Computed values

KCr(SO4)2 in P-3 by r2SCAN+U -> unit cell volume 158.0 Å³, number of formula units Z 1
CdGa4Bi4Te in R3m by HISS -> unit cell volume (hexagonal axes, 30 atoms) 958.6 Å³, volume per atom 31.95 Å³